DFT results

1. AgZnInTe$_3$ [No. 8]: r²SCAN+rVV10 conventional cell volume (Z = 2) 379.0 Å³, volume per atom 31.58 Å³
2. AuCuAl$_2$ [No. 164]: PBEsol conventional cell volume (4 atoms) 65.89 Å³, volume per atom 16.47 Å³
3. ZnNiO$_2$ [No. 47]: PET-OMat-S (machine-learned potential) conventional cell volume 39.31 Å³, number of atoms in the cell 4, volume per atom 9.829 Å³
4. Y4FeAs4O [Pmmn]: r²SCAN+rVV10 conventional cell volume 430.2 Å³, number of formula units Z 2
5. ZrPtPd$_2$ [No. 123]: r²SCAN+rVV10 conventional cell volume 63.87 Å³, number of atoms in the cell 4, volume per atom 15.97 Å³
6. Ti4TaAl5 [P4/mmm]: SevenNet-l3i5 (machine-learned potential) conventional cell volume (Z = 1) 164.1 Å³
7. cubic CeO$_2$: PBE conventional cell volume 163.7 Å³, number of formula units Z 4, volume per atom 13.64 Å³
8. Na2HgCl4 [Cmmm]: PET-OMAD-S+D3(BJ) (machine-learned potential) conventional cell volume 328.8 Å³, number of formula units Z 2
9. NdFeTe$_3$ [No. 62]: r²SCAN+rVV10 conventional cell volume (20 atoms) 532.4 Å³
10. MgPbF$_6$ [No. 148]: PBEsol conventional cell volume (hexagonal axes) 344.0 Å³, number of formula units Z 3
11. ZrNb$_3$ [No. 71]: r2SCAN conventional cell volume 153.1 Å³, number of formula units Z 2, volume per atom 19.14 Å³
12. BaSrTi$_2$O$_6$ [No. 160]: MACE-MPA-0 (machine-learned potential) conventional cell volume (hexagonal axes, 30 atoms) 387.7 Å³